First-principles data

When a Sb monovacancy (VSb) in IrSbAs (space group P2_1/c) is calculated with r²SCAN with HSE06 band edges (remark: further charges may be stable), the zero-phonon transition energy for electron capture by the q = 0 defect is 0.64 eV, the Franck–Condon shift for electron capture at charge 0 is 0.14 eV, the mean phonon energy ħω for electron capture at q = 0 is 18 meV, the Huang–Rhys factor (lower bound) for electron capture in the 0 charge state is 8.1, the classical energy barrier to non-radiative electron capture by the defect in charge state 0 is 0.43 eV and the emission maximum assuming radiative electron capture by a center of charge 0 is 0.50 eV.

When O-site N (NO) in tetragonal DyNbO4 is calculated with r²SCAN with HSE06 band edges (remark: further charges may be stable), the zero-phonon transition energy for electron capture by the q = 0 defect is 3.58 eV, the Franck–Condon shift for electron capture at charge 0 is 1.22 eV, the mean phonon energy ħω for electron capture at q = 0 is 57 meV, the Huang–Rhys factor (lower bound) for electron capture in the 0 charge state is 21.4, the classical energy barrier to non-radiative electron capture by the defect in charge state 0 is 1.13 eV and the emission maximum assuming radiative electron capture by a center of charge 0 is 2.35 eV.

We ran r²SCAN with HSE06 band edges on O-site F (FO) in lithium niobium oxide (Li7NbO6) (space group R3) (9b (0.05, 0.68, 0.1)) (remark: further charges may be stable; The perfect crystal gains by a distortion that a defect or a carrier set off in another calculation, so it is probably unstable at 0 K, and these numbers are for the undistorted form) and found that its zero-phonon transition energy for hole capture by the q = 0 defect is 4.34 eV.

We ran r²SCAN with HSE06 band edges on a La monovacancy (VLa) in barium lanthanum tantalum oxide (Ba2LaTaO6) (space group P2_1/c) (remark: further charges may be stable) and found that its zero-phonon transition energy for electron capture by the q = +2 defect is 3.73 eV.

When Sn-site Al (AlSn) in titanium tin oxide (TiSnO4) (space group Cm) (2a site at (0.68, 0, 0.15)) is calculated with r²SCAN with HSE06 band edges, the zero-phonon transition energy for electron capture by the q = 0 defect is 3.09 eV, the Franck–Condon shift for electron capture at charge 0 is 1.20 eV, the mean phonon energy ħω for electron capture at q = 0 is 56 meV, the Huang–Rhys factor (lower bound) for electron capture in the 0 charge state is 21.5, the classical energy barrier to non-radiative electron capture by the defect in charge state 0 is 0.75 eV and the emission maximum assuming radiative electron capture by a center of charge 0 is 1.89 eV.

We ran r²SCAN with HSE06 band edges on an O monovacancy (VO) in rooseveltite (BiAsO4) (Wyck. 4e, frac. coords [0.36, 0.6, 0.03]) and found that its zero-phonon transition energy for electron capture by the q = +2 defect is 2.49 eV and its Franck–Condon shift for electron capture at charge +2 is 2.17 eV.

We ran r²SCAN with HSE06 band edges on a Mg monovacancy (VMg) in SrMg3SiN4 (space group I4_1/a) (Wyckoff position 16f (0.02, 0.41, 0.56)) and found that its zero-phonon transition energy for electron capture by the q = -1 defect is 2.53 eV, its Franck–Condon shift for electron capture at charge -1 is 0.71 eV, its mean phonon energy ħω for electron capture at q = -1 is 68 meV, its Huang–Rhys factor (lower bound) for electron capture in the -1 charge state is 10.4, its classical energy barrier to non-radiative electron capture by the defect in charge state -1 is 1.18 eV and its emission maximum assuming radiative electron capture by a center of charge -1 is 1.82 eV.

When Si-site Be (BeSi) in 3C-SiC (space group F-43m) is calculated with r²SCAN with HSE06 band edges (remark: further charges may be stable), the zero-phonon transition energy for hole capture by the q = -2 defect is 1.44 eV, the relaxation energy for hole capture in charge state -2 is 0.30 eV, the mean phonon energy ħω for hole capture at q = -2 is 55 meV, the lower bound on the HR factor for hole capture at charge -2 is 5.4, the ΔEb (classical, nonradiative hole capture, q = -2) is 1.10 eV and the peak emission energy Eem for hole capture at charge -2 (if radiative) is 1.14 eV.